In2AlSbAs2 (Cm) by DFT-PBEsol -> lowest optical phonon at the zone centre (negative if imaginary) 45.03 cm⁻¹
Lu2BiAsO8 (C2), -1.2% biaxial strain in the (001) plane by DFT-PBEsol -> lowest optical phonon at the zone centre (negative if imaginary) 81.95 cm⁻¹, mean electronic relative permittivity 5.300, long-wavelength refractive index (mean over directions) 2.302
In3P2As (Imm2) by PET-MAD-S 1.6 (machine-learned potential) -> lowest optical phonon at the zone centre (negative if imaginary) 60.38 cm⁻¹
CNH6F (R3m), +1.5% isotropic strain within the (0001) plane by PBEsol+D3(BJ) -> lowest optical phonon at the zone centre (negative if imaginary) 144.0 cm⁻¹
RbSrBiBr6 (P312) by DFT-HSE06 -> lowest optical phonon at the zone centre (negative if imaginary) 19.53 cm⁻¹
Mn2B2Si (Cmmm), -0.8% isotropic strain within the (001) plane by PET-OMat-S (machine-learned potential) -> lowest optical phonon at the zone centre (negative if imaginary) 205.6 cm⁻¹
KMg4Sb3 (R-3m) by DFT-PBEsol -> lowest optical phonon at the zone centre (negative if imaginary) 48.73 cm⁻¹
SrLaFe (Cmcm) by MACE-MPA-0 (machine-learned potential) -> lowest optical phonon at the zone centre (negative if imaginary) 41.46 cm⁻¹
CoAgAl6 intermetallic (P-6m2) by MACE-MPA-0 (machine-learned potential) -> lowest optical phonon at the zone centre (negative if imaginary) -92.60 cm⁻¹
strontium indium oxide (SrIn2O4) (Pnma), [001] axis strained by +2.4%, remaining dimensions unchanged by DFT-PBEsol -> lowest optical phonon at the zone centre (negative if imaginary) 65.02 cm⁻¹, mean electronic relative permittivity 4.742, long-wavelength refractive index (mean over directions) 2.178
Mo4W5 intermetallic (P-3m1), +1.5% shear deformation between [1-100] and [0001] by EAM (force field) -> lowest optical phonon at the zone centre (negative if imaginary) 114.1 cm⁻¹
SrMgAg2Zn2 (P-3m1) by DFT-PBEsol -> lowest optical phonon at the zone centre (negative if imaginary) 63.45 cm⁻¹
lanthanum lutetium niobium oxide (LaLuNb2O8) (Cm) by DFT-PBEsol -> lowest optical phonon at the zone centre (negative if imaginary) 51.25 cm⁻¹, mean electronic relative permittivity 5.340, long-wavelength refractive index (mean over directions) 2.311
Mg2ZnC3N6 (C2/m), at 16 GPa by DFT-PBEsol -> lowest optical phonon at the zone centre (negative if imaginary) 153.6 cm⁻¹, mean electronic relative permittivity 4.212, long-wavelength refractive index (mean over directions) 2.052
Ba3B2Ti3O12 (P-62m) by DFT-r2SCAN (remark: doubtful: two programs disagree under PBEsol) -> lowest optical phonon at the zone centre (negative if imaginary) -154.9 cm⁻¹
In4As2NP (Cm) by BEEF-vdW -> lowest optical phonon at the zone centre (negative if imaginary) 34.05 cm⁻¹